DFT (PBE) predicts that CrB-type ThIr has a net magnetic moment of 0.00 μB per formula unit.
hybrid DFT (HSE06) gives Hf7SiO16 (P1) a total spin moment of 0.00 μB/formula unit.
PBE+U predicts that Ba1 Cu1 F6 V1 (P-31c) (remark: another spin order may be lower) has a net magnetic moment of 2.00 μB/formula unit.
DFT (PBE) gives Li1 Sn3 Ti5 (P-62m) a net magnetic moment of 0.00 μB/formula unit.